DFT results

formula	symmetry	method	remark	result
La₂ZrS₅	Pnma	r2SCAN+SOC	-	Seebeck coefficient along b at zero doping and T = 900 K 44 μV/K; Seebeck coefficient Sc of the undoped material at 900 K 145 μV/K
niobium trisulphide-I	P-1	r2SCAN+SOC	The undoped crystal's own electrons and holes change the coefficient by 10 μV/K or more up to 10¹⁹ per cm³ at 600 K and up to 10²⁰ at 900 K, and the second set's often at heavier doping and lower temperature too. Those values, of which some even have their sign reversed, hang on the gap, and on giving electrons and holes the same relaxation time. r2SCAN usually makes a gap too narrow. HSE06 gives these bands a gap of 1.09 eV	Seebeck coefficient S of the undoped material at 300 K -438 μV/K; Seebeck coefficient S of the undoped material at 600 K -286 μV/K; Seebeck coefficient S of the undoped material at 900 K -244 μV/K
AgAuTe	C2/m	HSE06+SOC	-	thermopower S at 300 K (undoped, direction of third-highest electrical conductivity) 2 μV/K; thermopower S at 600 K (undoped, direction of third-highest electrical conductivity) 4 μV/K; thermopower S at 900 K (undoped, direction of third-highest electrical conductivity) 4 μV/K
CdSnGeAsP	P1	r2SCAN+SOC	The undoped crystal's own electrons and holes change the coefficient by 10 μV/K or more up to 10²⁰ per cm³ at 300 K, up to 10²⁰ at 600 K and up to 10²⁰ at 900 K, and the second set's often at heavier doping and lower temperature too. Those values, of which some even have their sign reversed, hang on the overlap, and on giving electrons and holes the same relaxation time. r2SCAN can close a real gap. HSE06 gives these bands a gap of 0.04 eV	thermopower S at 300 K (undoped, direction of third-highest electrical conductivity) -30 μV/K; thermopower S at 600 K (undoped, direction of third-highest electrical conductivity) -47 μV/K; thermopower S at 900 K (undoped, direction of third-highest electrical conductivity) -44 μV/K
ordered Mg₀.₅Cd₀.₅SiAs₂	I-4	HSE06+SOC	-	thermoelectric power of the undoped crystal parallel to the a axis at 900 K -412 μV/K
NaCuTiS₃	Pnma	HSE06+SOC	-	thermoelectric power of the undoped crystal parallel to the a axis at 600 K -722 μV/K; Seebeck coefficient along b at zero doping and T = 600 K 122 μV/K; Seebeck coefficient along b at zero doping and T = 900 K 69 μV/K; Seebeck coefficient Sc of the undoped material at 600 K 719 μV/K; Seebeck coefficient Sc of the undoped material at 900 K 522 μV/K
CaYBiSe₄	P2/m	HSE06+SOC	-	Seebeck coefficient S of the undoped material at 900 K -222 μV/K
CdSnSbP	I2₁2₁2₁	HSE06+SOC	-	Seebeck coefficient Sc of the undoped material at 300 K -385 μV/K; Seebeck coefficient Sc of the undoped material at 600 K -205 μV/K; Seebeck coefficient Sc of the undoped material at 900 K -150 μV/K
RuPSe	P2₁/c	r2SCAN+SOC	The undoped crystal's own electrons and holes change the coefficient by 10 μV/K or more up to 10¹⁹ per cm³ at 600 K and up to 10²⁰ at 900 K, and the second set's often at heavier doping and lower temperature too. Those values hang on the gap, and on giving electrons and holes the same relaxation time. r2SCAN usually makes a gap too narrow. HSE06 gives these bands a gap of 0.81 eV	thermopower S at 300 K (undoped, direction of third-highest electrical conductivity) 327 μV/K; thermopower S at 600 K (undoped, direction of third-highest electrical conductivity) 159 μV/K; thermopower S at 900 K (undoped, direction of third-highest electrical conductivity) 146 μV/K
C11H9CuIN3O	P-1	r2SCAN+SOC	The undoped crystal's own electrons and holes change the coefficient by 10 μV/K or more up to 10¹⁹ per cm³ at 900 K, and the second set's often at heavier doping and lower temperature too. Those values, of which some even have their sign reversed, hang on the gap, and on giving electrons and holes the same relaxation time. r2SCAN usually makes a gap too narrow. HSE06 gives these bands a gap of 2.62 eV; The holes are so heavy that they may hop rather than move in bands, which the calculation assumes	thermopower S (undoped, best-conducting direction, 900 K) -796 μV/K; thermoelectric power of the undoped crystal along its second-best conducting axis at 900 K -779 μV/K; thermopower S at 900 K (undoped, direction of third-highest electrical conductivity) -675 μV/K
Cu₂SiSeS₂	Imm2	r2SCAN+SOC	The undoped crystal's own electrons and holes change the coefficient by 10 μV/K or more up to 10¹⁹ per cm³ at 600 K and up to 10²⁰ at 900 K, and the second set's often at heavier doping and lower temperature too. Those values, of which some even have their sign reversed, hang on the gap, and on giving electrons and holes the same relaxation time. r2SCAN usually makes a gap too narrow. HSE06 gives these bands a gap of 1.26 eV	thermoelectric power of the undoped crystal parallel to the a axis at 300 K -378 μV/K; thermoelectric power of the undoped crystal parallel to the a axis at 600 K -254 μV/K; thermoelectric power of the undoped crystal parallel to the a axis at 900 K -220 μV/K; Seebeck coefficient along b at zero doping and T = 300 K -865 μV/K; Seebeck coefficient along b at zero doping and T = 600 K -476 μV/K; Seebeck coefficient along b at zero doping and T = 900 K -321 μV/K
alpha-RhBi₂	-	r2SCAN+SOC	The undoped crystal's own electrons and holes change the coefficient by 10 μV/K or more up to 10²⁰ per cm³ at 300 K, up to 10²¹ at 600 K and up to 10²¹ at 900 K, and the second set's often at heavier doping and lower temperature too. Those values, of which some even have their sign reversed, hang on the overlap, and on giving electrons and holes the same relaxation time. HSE06 gives these bands no gap	thermopower S (undoped, best-conducting direction, 300 K) 12 μV/K; thermopower S (undoped, best-conducting direction, 600 K) 4 μV/K; thermopower S (undoped, best-conducting direction, 900 K) -3 μV/K; thermoelectric power of the undoped crystal along its second-best conducting axis at 300 K 7 μV/K; thermoelectric power of the undoped crystal along its second-best conducting axis at 600 K -13 μV/K; thermoelectric power of the undoped crystal along its second-best conducting axis at 900 K -20 μV/K